Q: What does hybrid DFT (HSE06) give for monoclinic Na2LaAgB2O6 (space group P21/c, no. 14) (temperature: 300)?
A: The HSE06 κph(300 K) along the crystallographic c axis from the Peierls–Boltzmann equation is 0.78 W m-1 K-1.